Calculated properties

PBEsol run on VNbN2 (P-6m2) finished: lowest ω_opt(Γ) (< 0 if imaginary) = 254.3 cm^-1, isotropically averaged linear thermal expansion coefficient (TEC) at room temperature = 4.547 ppm/°C, basal-plane linear expansion coefficient α⊥ at room temperature = 4.952 ppm/°C, CTE ∥ c at room temperature = 3.737 ppm/°C, average Grüneisen parameter at room temperature = 1.512, Cp at room temperature = 70.72 J/(mol K)
PBEsol run on TaP (I41md) finished: lowest ω_opt(Γ) (< 0 if imaginary) = 144.5 cm^-1, isotropically averaged linear thermal expansion coefficient (TEC) at room temperature = 5.031 ppm/°C, average Grüneisen parameter at room temperature = 1.423, Cp at room temperature = 43.30 J/(mol K), S(298.15 K) = 48.04 J/(mol K)
PET-OMAD-S (machine-learned potential) run on Sr2NI (R-3m) finished: lowest ω_opt(Γ) (< 0 if imaginary) = 61.19 cm^-1, isotropically averaged linear thermal expansion coefficient (TEC) at room temperature = 14.44 ppm/°C, basal-plane linear expansion coefficient α⊥ at room temperature = 21.37 ppm/°C, CTE ∥ c at room temperature = 0.597 ppm/°C, average Grüneisen parameter at room temperature = 1.258, Cp at room temperature = 95.88 J/(mol K)
PBEsol run on lonsdaleite (C) (P63/mmc) finished: lowest ω_opt(Γ) (< 0 if imaginary) = 521.9 cm^-1, isotropically averaged linear thermal expansion coefficient (TEC) at room temperature = 1.026 ppm/°C, basal-plane linear expansion coefficient α⊥ at room temperature = 0.984 ppm/°C, CTE ∥ c at room temperature = 1.109 ppm/°C, average Grüneisen parameter at room temperature = 0.746, Cp at room temperature = 6.330 J/(mol K); vs measured: C (diamond, Fd-3m): linear thermal expansion coefficient = 1 10⁻⁶/K (300 K, type IIa), Grüneisen parameter = 1.1 (derived from expansion, compressibility and heat capacity); C (graphite, P63/mmc): linear thermal expansion coefficient = 1 10⁻⁶/K (single crystal, in the basal plane, average coefficient), linear thermal expansion coefficient = 27 10⁻⁶/K (along c, 293 K); C (phase not stated): heat capacity = 8.53 J/(mol K)
PBEsol run on Heusler InCu2Lu finished: lowest ω_opt(Γ) (< 0 if imaginary) = 119.6 cm^-1, isotropically averaged linear thermal expansion coefficient (TEC) at room temperature = 15.49 ppm/°C, average Grüneisen parameter at room temperature = 2.005, Cp at room temperature = 100.52 J/(mol K), S(298.15 K) = 164.16 J/(mol K)
LDA run on AlH3 (R-3c), at 3 GPa finished: lowest ω_opt(Γ) (< 0 if imaginary) = 284.8 cm^-1, isotropically averaged linear thermal expansion coefficient (TEC) at room temperature = 6.050 ppm/°C, basal-plane linear expansion coefficient α⊥ at room temperature = 6.959 ppm/°C, CTE ∥ c at room temperature = 4.233 ppm/°C, average Grüneisen parameter at room temperature = 0.462, Cp at room temperature = 38.320 J/(mol K); vs measured: AlH3 (hexagonal, R-3c) at ambient pressure: heat capacity = 9.61 cal/(mol K) (298.15 K, calorimetry)
PET-OMAD-S (machine-learned potential) run on nickeline (NiAs) (P63/mmc), at 8 GPa finished: lowest ω_opt(Γ) (< 0 if imaginary) = 152.3 cm^-1, isotropically averaged linear thermal expansion coefficient (TEC) at room temperature = 11.92 ppm/°C, average Grüneisen parameter at room temperature = 2.218, Cp at room temperature = 47.50 J/(mol K), S(298.15 K) = 63.42 J/(mol K); vs measured: NiAs (P63/mmc) at ambient pressure: standard entropy = 45.4 J/(mol K) (298.15 K)
PET-OMAD-S (machine-learned potential) run on AlIn2ScN4 (Cmmm) finished: lowest ω_opt(Γ) (< 0 if imaginary) = 89.55 cm^-1, isotropically averaged linear thermal expansion coefficient (TEC) at room temperature = 12.83 ppm/°C, average Grüneisen parameter at room temperature = 2.584, Cp at room temperature = 165.60 J/(mol K), S(298.15 K) = 167.12 J/(mol K)